Cu3NbTe3Se (R3m, #160) by r2SCAN+rVV10 → ab-plane hole mass 0.39 m_e, hole effective mass along c 0.76 m_e
RbBeI3 (C2/m) by r2SCAN+rVV10 → mean on-site force constant Φ_ii of Rb 16 N/m, mean on-site force constant Φ_ii of Be 92 N/m, mean on-site force constant Φ_ii of I 59 N/m